At the BLYP+D3(BJ) level, hexagonal In2TeSe [#187] shows a volume of the unit cell (8 atoms) of 258.2 Å³. According to PET-OMAD-S (machine-learned potential), triclinic Ag2Si4Bi5As [#1] has a unit cell volume of 338.4 Å³, a number of atoms in the cell of 12 and a volume per atom of 28.20 Å³. At the r²SCAN+U level, tetragonal Cu2MoO6 [#136] shows a unit cell volume (Z = 2) of 182.7 Å³ and a volume per atom of 10.15 Å³. At the SCAN level, spinel cadmium indium oxide [#227] shows a volume of the unit cell of 773.9 Å³ and a number of atoms in the cell of 56. According to RPBE, tetragonal Sr2HfRuO6 [#87] has a cell volume V (20 atoms) of 270.4 Å³. At the PBE+U level, MgMnPtO4 [Imma] shows a volume of the unit cell (Z = 4) of 332.4 Å³. According to MACE-MPA-0 (machine-learned potential), cubic Hf2Ir6B [#225] has a unit cell volume (36 atoms) of 527.9 Å³. At the DFT (r2SCAN) level, BaCuSb [P63/mmc] shows a conventional cell volume (Z = 2) of 176.2 Å³. At the DFT-PBE level, monoclinic InSbSeTe2 [#6] shows a volume of the conventional unit cell of 318.2 Å³, a number of formula units Z of 2 and a volume per atom of 31.82 Å³. At the PET-OMat-S (machine-learned potential) level, Sr2Co3Sb4 [P-4m2] shows a unit-cell volume of 210.1 Å³, a number of formula units Z of 1 and a volume per atom of 23.34 Å³. At the DFT-PBEsol level, Cs2NaMnF6 [Fm-3m] shows a conventional cell volume of 651.4 Å³, a number of formula units Z of 4 and a volume per atom of 16.29 Å³. At the PET-OMAD-S (machine-learned potential) level, SiC [Pnnm] shows a cell volume V (8 atoms) of 86.27 Å³. At the DFT-PBEsol level, rhombohedral Sn5S3Se2 [#166] shows a volume of the unit cell (hexagonal axes) of 741.0 Å³ and a number of formula units Z of 3. According to DFT-PBEsol, orthorhombic Ag3AlS4 [#38] has a volume of the conventional unit cell (16 atoms) of 341.0 Å³ and a volume per atom of 21.31 Å³. According to DFT-PBE, cubic ZrOs [#221] (remark: doubtful) has a unit cell volume (Z = 1) of 35.35 Å³ and a volume per atom of 17.68 Å³. According to r²SCANh, 2H-YCuO2 [#194] has a cell volume V of 121.9 Å³ and a number of atoms in the cell of 8.